Simulation summary

When orthorhombic Al2GaRh (Cmcm) is calculated with r2SCAN, the number of electrons in occupied 3p states per Al atom is 2.1 and the centroid of the occupied Al 3p PDOS (EF = 0) is -4.16 eV.
We ran r2SCAN+rVV10 on monoclinic SnPbRb2Br6 (P21/c) and found that its number of electrons in occupied 4p states per Rb atom is 6.0, its VBM-referenced center of mass of the occupied Rb 4p partial DOS is -10.71 eV, its number of electrons in occupied 6s states per Pb atom is 2.0, its VBM-referenced center of mass of the occupied Pb 6s partial DOS is -7.57 eV, its number of electrons in occupied 6p states per Pb atom is 1.4 and its number of electrons in occupied 5s states per Sn atom is 1.9.
When C8H16CaO9P2 (C2/c) is calculated with r2SCAN+rVV10, the number of electrons in occupied 2p states per O atom is 5.1 and the VBM-referenced center of mass of the occupied O 2p partial DOS is -3.62 eV.
When cubic InIrCoTi (F-43m) is calculated with r2SCAN, the number of electrons in occupied 5s states per In atom is 1.2, the centroid of the occupied In 5s PDOS (EF = 0) is -7.07 eV, the number of electrons in occupied 5p states per In atom is 2.6 and the centroid of the occupied In 5p PDOS (EF = 0) is -3.70 eV.
When tetragonal GaMoMn2 (P4/mmm) is calculated with r2SCAN, the number of electrons in occupied 4p states per Ga atom is 2.6 and the centroid of the occupied Ga 4p PDOS (EF = 0) is -3.51 eV.
We ran r2SCAN on monoclinic Pd2RhFe2 (C2/m) and found that its number of electrons in occupied 3d states per Fe atom is 6.5, its centroid of the occupied Fe 3d PDOS (EF = 0) is -3.47 eV, its number of electrons in occupied 4d states per Rh atom is 8.4, its centroid of the occupied Rh 4d PDOS (EF = 0) is -2.53 eV, its number of electrons in occupied 4d states per Pd atom is 9.3 and its centroid of the occupied Pd 4d PDOS (EF = 0) is -3.37 eV.
When monoclinic Ag2Se2O7 (P21/c) is calculated with r2SCAN, the number of electrons in occupied 4d states per Ag atom is 9.9, the VBM-referenced center of mass of the occupied Ag 4d partial DOS is -1.29 eV, the number of electrons in occupied 4p states per Se atom is 1.4, the VBM-referenced center of mass of the occupied Se 4p partial DOS is -6.70 eV, the number of electrons in occupied 2p states per O atom is 4.8 and the VBM-referenced center of mass of the occupied O 2p partial DOS is -3.92 eV.
When monoclinic Ga4Sc5 (C2/m) is calculated with r2SCAN, the number of electrons in occupied 3d states per Sc atom is 1.8, the centroid of the occupied Sc 3d PDOS (EF = 0) is -1.28 eV, the number of electrons in occupied 4s states per Ga atom is 1.2, the centroid of the occupied Ga 4s PDOS (EF = 0) is -6.36 eV, the number of electrons in occupied 4p states per Ga atom is 2.7 and the centroid of the occupied Ga 4p PDOS (EF = 0) is -2.05 eV.
We ran r2SCAN on Ba3WO5Cl2 (Cmcm) and found that its number of electrons in occupied 3p states per Cl atom is 5.8 and its VBM-referenced center of mass of the occupied Cl 3p partial DOS is -1.94 eV.
We ran r2SCAN on Sr2NbN3 (C2/c) and found that its number of electrons in occupied 4d states per Nb atom is 3.0, its VBM-referenced center of mass of the occupied Nb 4d partial DOS is -2.99 eV, its number of electrons in occupied 2p states per N atom is 4.4 and its VBM-referenced center of mass of the occupied N 2p partial DOS is -1.99 eV.
When LaAuAs (P63/mmc) is calculated with r2SCAN, the number of electrons in occupied 4s states per As atom is 1.6, the centroid of the occupied As 4s PDOS (EF = 0) is -11.44 eV, the number of electrons in occupied 4p states per As atom is 3.8 and the centroid of the occupied As 4p PDOS (EF = 0) is -3.30 eV.
When Ti3Fe8Sn (R3m) is calculated with r2SCAN, the number of electrons in occupied 3d states per Ti atom is 2.9, the centroid of the occupied Ti 3d PDOS (EF = 0) is -1.95 eV, the number of electrons in occupied 3d states per Fe atom is 6.8, the centroid of the occupied Fe 3d PDOS (EF = 0) is -2.59 eV, the number of electrons in occupied 5s states per Sn atom is 1.4 and the centroid of the occupied Sn 5s PDOS (EF = 0) is -8.55 eV.
We ran r2SCAN on tetragonal BiIn3Hf12 (P4/mmm) and found that its number of electrons in occupied 6s states per Bi atom is 1.5, its centroid of the occupied Bi 6s PDOS (EF = 0) is -12.22 eV, its number of electrons in occupied 6p states per Bi atom is 3.5 and its centroid of the occupied Bi 6p PDOS (EF = 0) is -4.14 eV.
We ran r2SCAN+rVV10 on monoclinic C12H8N4S4Zn (C2/c) and found that its number of electrons in occupied 3d states per Zn atom is 9.9, its VBM-referenced center of mass of the occupied Zn 3d partial DOS is -5.29 eV, its number of electrons in occupied 2p states per C atom is 2.6, its VBM-referenced center of mass of the occupied C 2p partial DOS is -5.12 eV, its number of electrons in occupied 2p states per N atom is 3.8 and its VBM-referenced center of mass of the occupied N 2p partial DOS is -4.32 eV.
When orthorhombic Ir4MgBa2Si4 (Cmcm) is calculated with r2SCAN, the number of electrons in occupied 5p states per Ba atom is 6.0, the centroid of the occupied Ba 5p PDOS (EF = 0) is -13.10 eV, the number of electrons in occupied 5d states per Ir atom is 8.2, the centroid of the occupied Ir 5d PDOS (EF = 0) is -3.03 eV, the number of electrons in occupied 3p states per Si atom is 3.0 and the centroid of the occupied Si 3p PDOS (EF = 0) is -3.52 eV.
When Sc4PtAu3 (Pmmm) is calculated with r2SCAN, the number of electrons in occupied 3d states per Sc atom is 1.8, the centroid of the occupied Sc 3d PDOS (EF = 0) is -2.61 eV, the number of electrons in occupied 5d states per Pt atom is 9.0, the centroid of the occupied Pt 5d PDOS (EF = 0) is -3.69 eV, the number of electrons in occupied 5d states per Au atom is 9.6 and the centroid of the occupied Au 5d PDOS (EF = 0) is -5.26 eV.
When triclinic C12H9Cl4N2O2 (P-1) is calculated with r2SCAN+rVV10, the number of electrons in occupied 2p states per N atom is 3.2, the VBM-referenced center of mass of the occupied N 2p partial DOS is -6.39 eV, the number of electrons in occupied 3p states per Cl atom is 5.0 and the VBM-referenced center of mass of the occupied Cl 3p partial DOS is -4.42 eV.
When triclinic C32H16GeI4N8 (P-1) is calculated with r2SCAN+rVV10, the number of electrons in occupied 2p states per N atom is 3.5, the VBM-referenced center of mass of the occupied N 2p partial DOS is -5.12 eV, the number of electrons in occupied 1s states per H atom is 0.7, the VBM-referenced center of mass of the occupied H 1s partial DOS is -6.16 eV, the number of electrons in occupied 5p states per I atom is 5.2 and the VBM-referenced center of mass of the occupied I 5p partial DOS is -1.66 eV.
We ran r2SCAN+rVV10 on Na3Bi (Fm-3m) and found that its number of electrons in occupied 6s states per Bi atom is 1.8, its VBM-referenced center of mass of the occupied Bi 6s partial DOS is -9.70 eV, its number of electrons in occupied 6p states per Bi atom is 4.7 and its VBM-referenced center of mass of the occupied Bi 6p partial DOS is -1.11 eV.
When orthorhombic AlFe (Cmmm) is calculated with r2SCAN, the number of electrons in occupied 3d states per Fe atom is 6.8, the centroid of the occupied Fe 3d PDOS (EF = 0) is -2.59 eV, the number of electrons in occupied 3p states per Al atom is 2.5 and the centroid of the occupied Al 3p PDOS (EF = 0) is -4.12 eV.
We ran r2SCAN on monoclinic Ti2Sc4N3S3 (C2/c) and found that its number of electrons in occupied 3p states per S atom is 4.7 and its centroid of the occupied S 3p PDOS (EF = 0) is -4.72 eV.
When tetragonal Ni4Y2Ge3Sb (P-4m2) is calculated with r2SCAN, the number of electrons in occupied 4d states per Y atom is 2.1, the centroid of the occupied Y 4d PDOS (EF = 0) is -2.81 eV, the number of electrons in occupied 3d states per Ni atom is 8.9, the centroid of the occupied Ni 3d PDOS (EF = 0) is -2.14 eV, the number of electrons in occupied 4s states per Ge atom is 1.4 and the centroid of the occupied Ge 4s PDOS (EF = 0) is -9.18 eV.
When monoclinic SrBa5Sb4 (C2/m) is calculated with r2SCAN+rVV10, the number of electrons in occupied 5p states per Ba atom is 6.0, the centroid of the occupied Ba 5p PDOS (EF = 0) is -14.28 eV, the number of electrons in occupied 5s states per Sb atom is 1.8, the centroid of the occupied Sb 5s PDOS (EF = 0) is -8.53 eV, the number of electrons in occupied 5p states per Sb atom is 4.9 and the centroid of the occupied Sb 5p PDOS (EF = 0) is -1.76 eV.
We ran r2SCAN on monoclinic Zn3Ni2Gd4 (P2/m) and found that its number of electrons in occupied 5d states per Gd atom is 2.6, its centroid of the occupied Gd 5d PDOS (EF = 0) is -1.99 eV, its number of electrons in occupied 4f states per Gd atom is 7.1, its centroid of the occupied Gd 4f PDOS (EF = 0) is -5.29 eV, its number of electrons in occupied 3d states per Ni atom is 8.9 and its centroid of the occupied Ni 3d PDOS (EF = 0) is -2.05 eV.